HSE06 with spin–orbit coupling run on monoclinic CuC4ONH7Cl (space group C2/m), p-type conduction (remark: The holes are so heavy that they may hop rather than move in bands, which the calculation assumes) finished: Seebeck coefficient S at T = 600 K and doping concentration 1e+18 cm⁻³ = 775 μV/K, Seebeck coefficient S at T = 600 K and doping concentration 1e+19 cm⁻³ = 576 μV/K, Seebeck coefficient S at T = 600 K and doping concentration 1e+20 cm⁻³ = 377 μV/K, Seebeck coefficient S at T = 600 K and doping concentration 1e+21 cm⁻³ = 170 μV/K
r2SCAN with HSE06 band edges run on russellite Bi2WO6, missing Bi atom, site 4a: 0.02 0.08 0 finished: number of unpaired electrons in the +2 charge state = 1, number of unpaired electrons in the +1 charge state = 2, number of unpaired electrons in the -3 charge state = 0.00